Simulation summary

Crystal, Space group, Method, Result
TiCoNi2Al2, "P3m1, no. 156", DFT (PBE), unit cell volume (Z = 1) 74.58 Å³; volume per atom 12.43 Å³
Mo4Zn5, I4/mmm, DFT (r2SCAN), unit cell volume 263.3 Å³; number of atoms in the cell 18
Cr5B3, I4/mcm, r²SCAN0, cell volume V (Z = 4) 303.7 Å³; volume per atom 9.490 Å³
Ba14SrMg, "Amm2, no. 38", DFT (r2SCAN), unit-cell volume 1996 Å³; number of atoms in the cell 32
MgCdS2, "R-3m, no. 166", DFT (PBE), unit cell volume (hexagonal axes) 232.4 Å³; number of atoms in the cell 12
TlRhIO6, "P312, no. 149", DFT (r2SCAN), unit cell volume (9 atoms) 125.4 Å³; volume per atom 13.93 Å³
(As4S4)(NH3)2, "C2, no. 5", r²SCAN+rVV10, volume of the conventional unit cell (32 atoms) 577.9 Å³; volume per atom 18.06 Å³
PtTeO, "P4/mmm, no. 123", PET-OMat-S (machine-learned potential), unit cell volume 53.02 Å³; number of atoms in the cell 3
IrAlO4, "I41md, no. 109", MACE-MPA-0 (machine-learned potential), volume of the conventional unit cell (Z = 4) 242.3 Å³
ZrRuRhZn, Pmmm, DFT (r2SCAN), unit cell volume 60.76 Å³; number of formula units Z 1
CsHg2TlTe4, "I222, no. 23", PET-MAD-S 1.6+D3(BJ) (machine-learned potential), unit cell volume 646.6 Å³; number of formula units Z 2
KZn4P3, R-3m, r²SCAN+rVV10, volume of the conventional unit cell (hexagonal axes) 470.6 Å³; number of atoms in the cell 24